According to rev-vdW-DF2, cubic ZnSrBa in F4̄3m, No. 216 has a volume of the unit cell (12 atoms) of 504.1 Å³.
According to DFT (r2SCAN), tetragonal Pt₄Zr₃P₄ in I4̄2m, No. 121 has a unit cell volume of 427.8 Å³, a number of atoms in the cell of 22 and a volume per atom of 19.44 Å³.
At the PET-OMat-S (machine-learned potential) level, monoclinic Y₂La₂GePTe₂ in P2/m, No. 10 shows a volume of the unit cell (8 atoms) of 234.9 Å³.
At the DFT-PBEsol level, monoclinic Sn₄Ni₃ in C2/m, No. 12 shows a cell volume (Z = 2) of 244.6 Å³.
According to DFT (r2SCAN), MgGaSbS in R3m has a unit-cell volume (hexagonal axes, 12 atoms) of 314.2 Å³ and a volume per atom of 26.18 Å³.
At the DFT-PBEsol level, orthorhombic SiWO₄ in Cmmm, No. 65 shows a cell volume of 112.6 Å³ and a number of formula units Z of 2.
At the r²SCAN+rVV10 level, hexagonal potassium calcium carbonate fluoride (KCa(CO₃)F) in P6̄m2, No. 187 shows a unit-cell volume (Z = 1) of 98.00 Å³ and a volume per atom of 14.00 Å³.
At the DFT (r2SCAN) level, tetragonal LaCa₃ in P4/nmm, No. 129 shows a cell volume V of 334.1 Å³ and a number of atoms in the cell of 8.